Computed values

Within DFT (r2SCAN), Ca3Ni2O6 in I4/mmm, No. 139 is found to have an AFM ordering temperature (T_N) of 186 K, a mean-field ordering temperature of 226 K, a spin-wave bandwidth of 169 meV, a fastest spin-wave speed of 26 km s⁻¹ and a spin-wave velocity along the slowest direction of 20 km s⁻¹.
Within DFT (r2SCAN), Ta3NbC4 in Cmmm, No. 65 is found to have a Ta-5d N(E_F) per eV per Ta atom of 0.40, a Nb-4d N(E_F) per eV per Nb atom of 0.58 and a C-2p N(E_F) per eV per C atom of 0.14.
Within DFT (r2SCAN), CaPd3Al in Cm, No. 8 is found to have an electronic DOS at the Fermi energy of 0.27 per eV per atom.
Within r2SCAN+SOC, IrGe in Pnma, No. 62 is found to have a D(E) averaged from about 0.4 eV below to about 0.4 eV above E_F of 0.496 states/eV per atom.
PdCu4Sb in F-43m (+3.38% shear strain between [001] and [110]) was studied in PET-OMAD-S (machine-learned potential), where its strain energy per atom equals 1.812 meV atom⁻¹ and its shear stress equals 1.293 GPa.
The (111) face of Ba2SmReO6 in Fm-3m, No. 225 (terminated by Sm over Ba) was studied in DFT (r2SCAN), where its work function equals 2.7 eV.
Within r2SCAN+U, PbLaFe2O6 in Imm2 is found to have a N(E_F) with SOC of 0.11 per eV per atom.
CuGe6Te7 in R3, No. 146 was studied in r2SCAN+rVV10, where its E_exf equals 29.9 meV/Å^2 and its exfoliation energy E_exf (dispersion term omitted) equals 15.8 meV/Å^2.
Yb2ZnOsO6 in C2/m, No. 12 was studied in DFT (r2SCAN), where its atomic volume equals 12 Å^3/atom.
Within DFT (r2SCAN), RhPt2Au in R-3m, No. 166 is found to have an elastic stiffness constant C11 of 327 GPa, an elastic stiffness constant C12 of 166 GPa, an elastic stiffness constant C13 of 155 GPa, an elastic stiffness constant C33 of 319 GPa, an elastic stiffness constant C44 of 44.9 GPa and an elastic stiffness constant C14 of 18.8 GPa.
LiRhSe2 in P-3m1, No. 164 (at 4 GPa) was studied in PET-OMat-S (machine-learned potential), where its bulk modulus equals 82 GPa.
Within SevenNet-0 (machine-learned potential), Ga2Al3N3P2 in R3m, No. 160 (at 2.5 GPa) is found to have an atomic volume of 14 Å^3/atom.
hexagonal perovskite Ba5Ta4O15 (at 300 K) was studied in DFT (r2SCAN), where its percentage ratio of third-order to harmonic forces under classical thermal sampling equals 15, its percent of heat-carrying phonon scattering due to four-phonon processes equals 8 and its percentage contribution of tunneling to thermal conductivity equals 13.
Ti2CuGe2 in C2/m, No. 12 was studied in DFT (r2SCAN), where its plasma frequency equals 2.83 eV, its RMS Fermi velocity equals 2.91 ×10⁵ m/s, its ρ_0λ product equals 18.9 ×10⁻¹⁶ Ω m², its lowest free-carrier plasma energy equals 2.50 eV, its ω_p,max equals 3.20 eV and its ρ_0λ along the best axis equals 15.8 ×10⁻¹⁶ Ω m².
Within r2SCAN+U, Li4V2OF7 in Cm, No. 8 is found to have a V_zz at the V nucleus of -3.24 ×10²¹ V/m², an electric field gradient asymmetry η at the vanadium nucleus of 0.88, an absolute value of the nuclear quadrupole coupling constant of vanadium of 4.07 MHz, a highest NQR transition frequency for V of 0.800 MHz, a V_zz at the O nucleus of 3.34 ×10²¹ V/m² and an electric field gradient asymmetry η at the oxygen nucleus of 0.90.
Ba2Co2PaO6 in R-3m, No. 166 was studied in r2SCAN+U (remark: has imaginary modes), where its most imaginary phonon frequency equals -153 cm⁻¹ and its highest lattice vibrational frequency equals 753 cm⁻¹.